Compound; Space group; Case; Method; Remark; Result
MnRh5S8; F-43m; -; DFT (r2SCAN); -; "average Mn Bader charge 1.19 e; average Rh Bader charge 0.59 e; average S Bader charge -0.52 e"
Co2PtPdCuSi; P-4m2; 2 + 2 superlattice; MACE-MPA-0 (machine-learned potential); -; "C44 24.14 GPa; νH 0.411; longitudinal sound speed in the polycrystalline material 4.200 km/s; transverse acoustic velocity vT in polycrystalline form 1.630 km/s; ΘD (elastic) 225.0 K"
sulvanite-type Cu3TaS4; P-43m; S_i; hybrid DFT (HSE06); further charges may be stable; "(+/0) charge transition level above the VBM 0.32 eV; (+/0) charge transition level below the CBM 2.61 eV; (0/2−) charge transition level above the VBM 2.86 eV; (0/2−) charge transition level below the CBM 0.06 eV"
YScZr2N4; Imma; -; DFT (r2SCAN); metallic, and in good metals electrons carry most of the heat; "bulk modulus divided by modulus of rigidity 1.38; longitudinal acoustic velocity 8.45 km/s; transverse speed of sound 5.13 km/s; average elastic wave velocity vm 5.67 km/s; Debye temperature θD 728 K; lower limit of lattice thermal conductivity 1.9 W/mK"
HfAgAuZn; F-43m; -; DFT (r2SCAN); -; DOS at EF 0.40 per eV per atom
Sc2PdSn; P21/m; -; DFT (r2SCAN); -; "plasma energy 1.68 eV; rms Fermi velocity ⟨v_F²⟩^(1/2) 2.81 ×10⁵ m/s; electrical resistivity times electron MFP 53.5 ×10⁻¹⁶ Ω m²; ωp,min 1.53 eV; ωp,max 1.90 eV; resistivity × MFP along the best axis 45.8 ×10⁻¹⁶ Ω m²"
LaAuF6; Fm-3m; -; DFT (r2SCAN); -; softest optical mode frequency at q = 0 (negative if unstable) -292.2 1/cm
Cs2PuO2Br4; P21/c; -; r2SCAN+rVV10; -; "m*_DOS (electrons) 16 m₀; 300 K effective density of conduction-band states NC 1.5e+21 cm^-3; separation between the lowest conduction band and the next one of the same spin 0.00 eV; ΔE from CBM to opposite-spin CBM 0.35 eV; effective mass (holes) 9.2 m₀; m*_DOS,h 5.6 m₀"
Ti2V4Ga3N3; C2/c; -; DFT (r2SCAN); -; "plasma energy 2.36 eV; rms Fermi velocity ⟨v_F²⟩^(1/2) 2.75 ×10⁵ m/s; electrical resistivity times electron MFP 25.5 ×10⁻¹⁶ Ω m²; ωp,min 1.00 eV; ωp,max 2.84 eV; resistivity × MFP along the best axis 18.2 ×10⁻¹⁶ Ω m²"
ScPt (111)/Bi2O2Te (101) junction; -; -; r2SCAN+rVV10; this method failed a lab check: work of separation; separation work 2.22 J m-2
BaNb7O9 (101) surface; P4/mmm; Nb2O2 termination above NbO; DFT (r2SCAN); -; work function 2.83 eV
Sr2Cu(PO4)2; C2/m; -; r2SCAN+U; -; mean atomic volume 14.2 Å^3/atom
Pd5Te2; C2/m; -; DFT (r2SCAN); -; "ρ 10.67 g/cc; energy above the convex hull of competing phases 32 meV per atom; cohesive energy 3.85 eV atom⁻¹; total DOS at the Fermi energy 0.53 per eV per atom"
CuMg5O6; C2/m; -; r2SCAN+U; -; "largest atomic magnetic moment 0.71 μB; μ_0M_s 0.00 T; ferromagnetic stabilization energy relative to the lowest competing magnetic order -3 meV per magnetic atom"
MgNi6Zn6; Immm; -; DFT (r2SCAN); -; "plasma energy 4.71 eV; rms Fermi velocity ⟨v_F²⟩^(1/2) 4.61 ×10⁵ m/s; electrical resistivity times electron MFP 10.8 ×10⁻¹⁶ Ω m²; ωp,min 3.81 eV; ωp,max 5.88 eV; resistivity × MFP along the best axis 7.47 ×10⁻¹⁶ Ω m²"
La4Mg3Pd; P4/mmm; -; DFT (r2SCAN); -; "zz component of the Pd electric-field-gradient tensor in its principal axis system -4.35 ×10²¹ V/m²; η of the EFG at Pd 0.00; absolute value of the nuclear quadrupole coupling constant of palladium 69.4 MHz; highest nuclear quadrupole resonance frequency of palladium 20.8 MHz"
LaPdCd2; Cmcm; -; DFT (r2SCAN); -; "ε2^inter(3 eV) 11; ε2^inter(5 eV) 6.2"
Fe3CoAl2In2; P4mm; 2/2 SL; SevenNet-l3i5 (machine-learned potential); -; "shear modulus (VRH average) 65.70 GPa; polycrystalline Young's modulus (Hill) 172.7 GPa; frequency of the highest optical mode at Γ in the computed cell 343.2 1/cm; νH 0.315; longitudinal sound speed in the polycrystalline material 5.582 km/s; transverse acoustic velocity vT in polycrystalline form 2.904 km/s"
RbEuTe2O8; C2/c; -; DFT (r2SCAN); -; mean atomic volume 13.7 Å^3/atom
CaTlInPbBr6; R3; -; SCAN; -; harmonic average of the effective mass of holes over crystal directions 5.771 m₀
BiSc6O12; R-3; -; DFT (r2SCAN); -; "Bi 6s PDOS at EF (states/eV/Bi atom) 0.004; Bi 6p PDOS at EF (states/eV/Bi atom) 0.008; Sc 3d PDOS at EF (states/eV/Sc atom) 0.031; O 2p PDOS at EF (states/eV/O atom) 0.58"
SrPd2F8; C2/m; -; DFT (r2SCAN); -; "E_above_hull 89 meV per atom; cohesive energy 3.72 eV atom⁻¹; ρ 4.53 g/cc"
Li2Al2Se3Te; C2; -; DFT-PBEsol; -; "softest optical mode frequency at q = 0 (negative if unstable) 64.00 1/cm; average ε∞ 5.479; mean long-wavelength refractive index 2.341"
K3LiZn2F9; P-3m1; -; hybrid DFT (HSE06); -; theoretical bandgap Eg for a single spin orientation 8.29 eV